Computed values

| crystal | space group | functional | average volume per atom [A^3/atom] |
|---|---|---|---|
| Co6SiGe2 | P-62m | optB88-vdW | 11.5 |
| K2GeSi3O9 | P6_3/m | r²SCAN | 12.6 |